Calculated properties

When LaMnSi2Ti in I-4m2 is calculated with r2SCAN meta-GGA (remark: doubtful), the cell volume V is 192.1 Å³ and the number of atoms in the cell is 10.
We ran DFT (PBEsol) on Al4EuGeRhSi in I4/mmm and found that its cell volume V (32 atoms) is 572.1 Å³ and its volume per atom is 17.88 Å³.
When Na2PuZrTe4 in P2/m is calculated with r²SCAN+rVV10, the unit cell volume is 240.7 Å³ and the number of atoms in the cell is 8.
When F3O4Ta2Tl in I4/mcm is calculated with r²SCAN+rVV10, the unit-cell volume is 609.6 Å³, the number of atoms in the cell is 40 and the volume per atom is 15.24 Å³.
We ran DFT (PBEsol) on Mn4AlZn3 in I4/mmm and found that its unit cell volume (16 atoms) is 203.2 Å³.
When Al2As3In2P in P-4m2 is calculated with r2SCAN meta-GGA, the cell volume is 199.1 Å³, the number of formula units Z is 1 and the volume per atom is 24.89 Å³.
When I2MgNi in P3m1 is calculated with r²SCAN+rVV10, the volume of the conventional unit cell (Z = 1) is 105.3 Å³.
We ran r2SCAN meta-GGA on B4GeO7 in P2/c and found that its volume of the conventional unit cell is 590.4 Å³ and its number of atoms in the cell is 48.
When NNbPTa in P1 is calculated with PET-MAD-S 1.6 (machine-learned potential), the unit cell volume is 108.3 Å³, the number of atoms in the cell is 8 and the volume per atom is 13.54 Å³.
We ran PET-OMat-S (machine-learned potential) on Ge2NbZr in Immm and found that its cell volume (Z = 2) is 146.0 Å³.
When CoPt3Si4 in Cm is calculated with DFT (PBEsol), the unit cell volume (Z = 4) is 447.2 Å³.
We ran r2SCAN meta-GGA on CaI2 in Pnnm and found that its volume of the conventional unit cell is 251.4 Å³ and its number of formula units Z is 2.